Task: estimate the r2SCAN+rVV10 result for K2LiTlSb2 [Ibam].
Answer: V_zz at the K nucleus -0.80 ×10²¹ V/m², electric field gradient asymmetry η at the potassium nucleus 0.21, magnitude of C_Q(K) 1.17 MHz, position of the highest-frequency peak in the potassium NQR spectrum 0.587 MHz, V_zz at the Li nucleus -0.06 ×10²¹ V/m² and electric field gradient asymmetry η at the lithium nucleus 0.62